First-principles data

According to r2SCAN+rVV10, HfS2 (Pnma, no. 62) has a unit cell volume (12 atoms) of 267.4 Å³.